First-principles data

Formula	Space group	Method	Result
TaS₂	#194	r2SCAN meta-GGA	volume of the unit cell 123.1 Å³; number of atoms in the cell 6
Ca₄Sc₇HfZr₄AsS₂₃	#1	r²SCAN+rVV10	conventional cell volume 931.2 Å³; number of atoms in the cell 40
4H hexagonal Ag	-	MACE-MPA-0 (machine-learned potential)	cell volume (4 atoms) 72.10 Å³
Cu3Pt	Pm-3m	DFT (PBE)	unit-cell volume 51.82 Å³; number of formula units Z 1; volume per atom 12.96 Å³
RuPt₃Al₄	#123	HSE12s	unit-cell volume 110.9 Å³; number of formula units Z 1; volume per atom 13.86 Å³
ordered Sn₀.₅Ge₀.₅	#119	GFN1-xTB (tight binding)	unit cell volume (12 atoms) 342.6 Å³
LiBeAs	#129	HSE06 hybrid DFT	cell volume V (6 atoms) 85.74 Å³; volume per atom 14.29 Å³
AgInSn₂	#123	r2SCAN meta-GGA	volume of the conventional unit cell (4 atoms) 97.39 Å³
YbCuSb2	P4/nmm	DFT (PBEsol)	volume of the conventional unit cell (8 atoms) 173.8 Å³; volume per atom 21.72 Å³
Zr₄SnTe₅	#12	r²SCAN+rVV10	unit cell volume (Z = 2) 575.2 Å³; volume per atom 28.76 Å³
KAlSi	#63	r2SCAN meta-GGA	unit cell volume (12 atoms) 350.6 Å³; volume per atom 29.22 Å³
PdNi3Al4	P4/mmm	SevenNet-0 (machine-learned potential)	volume of the conventional unit cell (Z = 1) 101.4 Å³
TaNbP₂	#44	r2SCAN meta-GGA	unit-cell volume 126.8 Å³; number of formula units Z 2
ScHfTi₂N₄	#10	MS0	volume of the conventional unit cell (8 atoms) 83.71 Å³; volume per atom 10.46 Å³
In₂SeS	#164	PBE+D3(BJ)	unit cell volume 221.0 Å³; number of formula units Z 2
Mg₂PCl	#156	DFT (PBE)	unit cell volume 88.07 Å³; number of formula units Z 1
BaSn₂Sb₂	#166	r²SCAN+rVV10	unit cell volume (hexagonal axes) 509.3 Å³; number of atoms in the cell 15
Ba2TiNbO6	P4/mmm	DFT (PBEsol)	unit-cell volume (10 atoms) 130.4 Å³
Tb₂SnTe	#141	HSE06 hybrid DFT	cell volume 478.7 Å³; number of formula units Z 4; volume per atom 29.92 Å³
KPF6	Fm-3m	r²SCAN0	cell volume (32 atoms) 605.4 Å³
PrRhGe	Pnma	r2SCAN meta-GGA	cell volume V 244.0 Å³; number of formula units Z 4; volume per atom 20.33 Å³
YGaTe₂H₂	#25	DFT (PBEsol)	unit cell volume 114.2 Å³; number of atoms in the cell 6; volume per atom 19.04 Å³
SrPbSbI	#160	optB88-vdW	unit-cell volume (hexagonal axes) 476.9 Å³; number of formula units Z 3
Ag2SiSeTe2	Cmc21	DFT (PBEsol)	conventional cell volume 658.2 Å³; number of atoms in the cell 24